According to r2SCAN meta-GGA, RbPO3 (R3m) has a density of 2.96 g/cm³, an energy above competing phases of 272 meV/atom and a cohesive energy of 4.71 eV/atom.
At the r2SCAN meta-GGA level, LaNi2SnGe (P4/nmm, #129) shows a density of 8.01 g/cm³.